Calculated properties

CaTe2Br (space group Cmcm, #63) by r2SCAN+rVV10 -> density ρ 5.25 g/cc, decomposition energy ΔE_d (compound minus competing phases) 74 meV per atom, E_coh 3.45 eV/atom, N(E_F) 0.16 per eV per atom
Nb4Ta2C3 (space group C2/m) by DFT (r2SCAN) -> density ρ 10.13 g/cc, nearest-neighbor distance averaged over all atoms 2.191 Å, lattice parameter a 16.25 Å, length of lattice vector b 3.127 Å, c lattice constant 4.966 Å, lattice angle β of the conventional cell 90.02 degrees
NiAs-type TiSb by DFT (PBE) -> density ρ 6.34 g/cc, decomposition energy ΔE_d (compound minus competing phases) 22 meV per atom, E_coh 4.46 eV/atom, N(E_F) 0.95 per eV per atom
HfZr2AlN4 (space group I-4m2, #119) by DFT (PBEsol) -> N(E) within ~0.2 eV of E_F 0.203 states/eV per atom, arithmetic mean of the Voigt and Reuss shear moduli 173.0 GPa, Young's modulus (Voigt–Reuss–Hill average) 425.6 GPa, second-order elastic constant C11 544.7 GPa, second-order elastic constant C12 119.6 GPa, second-order elastic constant C13 114.5 GPa
La3Zn (space group Pm-3m) by DFT (r2SCAN) -> density ρ 6.60 g/cc, E_coh 3.39 eV/atom, N(E_F) 1.106 per eV per atom
Ta2VN3 (space group P-6m2, #187) by DFT (PBEsol) -> density ρ 12.66 g/cc, nearest-neighbor distance averaged over all atoms 2.150 Å, lattice parameter a 2.870 Å, c lattice constant 8.361 Å, ⟨d_NN⟩ (Ta site, 6-fold coordination) 2.197 Å
CsUO3Cl (space group C2/m, #12) by DFT (r2SCAN) -> calculated smallest direct band-gap energy E_g,dir 2.11 eV
cubic SrF2 (space group Fm-3m, #225), under biaxial strain of +1% in the (110) plane by HSEsol -> calculated bandgap 8.9 eV